Computed values

Compound; Space group; Functional; Result
SiP2N4S; P2_1/c; r2SCAN+rVV10; "crystallographic density D_x 2.87 g/cm^3; decomposition energy ΔE_d (compound minus competing phases) 42 meV/atom; cohesive energy 4.91 eV atom⁻¹"
Mo2SmTlO8; P4/nnc; r²SCAN; "crystallographic density D_x 6.03 g/cm^3; decomposition energy ΔE_d (compound minus competing phases) -22 meV/atom"
IrUSi3; I4mm; r²SCAN; crystallographic density D_x 9.96 g/cm^3
ZnBe2Pt3; P4/mmm; r²SCAN; "crystallographic density D_x 15.03 g/cm^3; decomposition energy ΔE_d (compound minus competing phases) 0 meV/atom; cohesive energy 5.09 eV atom⁻¹; density of states at the Fermi level 0.17 per eV per atom"
AuMo2C; R3m; r²SCAN; "crystallographic density D_x 12.03 g/cm^3; mean nearest-neighbour distance 2.294 angstrom; cell parameter a 3.048 angstrom; c-axis lattice parameter 20.63 angstrom; average nearest-neighbor distance at the 3-coordinate Mo site 2.098 angstrom"
Mg2PtAg; Fm-3m; r²SCAN; "crystallographic density D_x 8.805 g/cm^3; mean nearest-neighbour distance 2.782 angstrom; cell parameter a 6.425 angstrom; average nearest-neighbor distance at the 12-coordinate Ag site 2.926 angstrom"
GaAl2Fe9; C2/c; GGA-PBEsol; "crystallographic density D_x 7.633 g/cm^3; mean nearest-neighbour distance 2.447 angstrom; cell parameter a 6.937 angstrom; unit cell dimension b 12.01 angstrom; c-axis lattice parameter 6.937 angstrom; lattice parameter β (conventional cell) 109.5 deg"
Be3CdPo4; I-42m; r2SCAN+rVV10; "crystallographic density D_x 7.29 g/cm^3; decomposition energy ΔE_d (compound minus competing phases) 30 meV/atom; cohesive energy 2.98 eV atom⁻¹"
Al3Nb2Hf2; P6/mmm; r²SCAN; "crystallographic density D_x 8.285 g/cm^3; mean nearest-neighbour distance 2.702 angstrom; cell parameter a 5.259 angstrom; c-axis lattice parameter 5.220 angstrom; average nearest-neighbor distance at the 15-coordinate Nb site 3.128 angstrom"
glassy Ge0.36Sb0.05Te0.407Se0.183; -; a learned potential; "dens. 5.152 g/cm^3; total atom concentration 31.460 atoms/nm³; ⟨CN⟩ 2.879"
Y3GeN2; P6_3/mmc; r²SCAN; "crystallographic density D_x 5.76 g/cm^3; decomposition energy ΔE_d (compound minus competing phases) 106 meV/atom; cohesive energy 5.83 eV atom⁻¹; density of states at the Fermi level 0.17 per eV per atom"
AlGa2SbTe6; P-1; r2SCAN+rVV10; "crystallographic density D_x 5.34 g/cm^3; decomposition energy ΔE_d (compound minus competing phases) 49 meV/atom; cohesive energy 3.07 eV atom⁻¹"